{"compound": "V2Ru3", "space_group": "I4/mmm", "method": "HSE", "lowest Γ-point phonon frequency excluding acoustic modes (imaginary reported as negative) [cm^-1]": 97.57}
{"compound": "SrOBr", "space_group": "C2/m", "system": "under an applied pressure of 3 GPa", "method": "PET-MAD-S 1.6+D3(BJ) (machine-learned potential)", "lowest Γ-point phonon frequency excluding acoustic modes (imaginary reported as negative) [cm^-1]": 84.12}
{"compound": "Mn4CP", "space_group": "I422", "method": "SevenNet-l3i5 (machine-learned potential)", "lowest Γ-point phonon frequency excluding acoustic modes (imaginary reported as negative) [cm^-1]": -115.9}
{"compound": "Mg2HfZr3In6", "space_group": "I4mm", "method": "GGA-PBEsol", "lowest Γ-point phonon frequency excluding acoustic modes (imaginary reported as negative) [cm^-1]": 47.04}
{"compound": "FePb", "space_group": "P6/mmm", "method": "MACE-MPA-0 (machine-learned potential)", "lowest Γ-point phonon frequency excluding acoustic modes (imaginary reported as negative) [cm^-1]": 54.47}
{"compound": "TiSi", "space_group": "Cmmm", "system": "+1% [001] uniaxial strain", "method": "r²SCAN", "lowest Γ-point phonon frequency excluding acoustic modes (imaginary reported as negative) [cm^-1]": 145.3}
{"compound": "Ti2MoAu", "space_group": "P4/mmm", "method": "HSE", "lowest Γ-point phonon frequency excluding acoustic modes (imaginary reported as negative) [cm^-1]": 116.0}
{"compound": "AlB2-type NbB2", "space_group": "P6/mmm", "method": "PBEsol+SOC", "lowest Γ-point phonon frequency excluding acoustic modes (imaginary reported as negative) [cm^-1]": 435.4}
{"compound": "SrCaPb2O6", "space_group": "Pmc21", "method": "r²SCAN", "lowest Γ-point phonon frequency excluding acoustic modes (imaginary reported as negative) [cm^-1]": 58.09}
{"compound": "Y2ScAu3O6", "space_group": "C2/m", "method": "r²SCAN", "lowest Γ-point phonon frequency excluding acoustic modes (imaginary reported as negative) [cm^-1]": -39.61, "average ε∞": 5.563, "orientationally averaged refractive index in the long-wavelength limit": 2.359}
{"compound": "In4PAs2Sb", "space_group": "P-4m2", "method": "GFN1-xTB (tight binding)", "lowest Γ-point phonon frequency excluding acoustic modes (imaginary reported as negative) [cm^-1]": -25.51}
{"compound": "Lu2Se3", "space_group": "P2_1/m", "method": "GGA-PBEsol", "lowest Γ-point phonon frequency excluding acoustic modes (imaginary reported as negative) [cm^-1]": 57.79}